Calculated properties

We ran r²SCAN on monoclinic Rh₂CoSe₄ (space group C2/m) and found that its modulus of elasticity in shear is 41.8 GPa, its Young modulus is 108 GPa, its Poisson's ratio (μ) is 0.29, its density is 7.41 g/cm3, its bulk modulus (K) is 80.9 GPa and its universal anisotropy index (5G_V/GR + KV/KR − 6) is 0.98.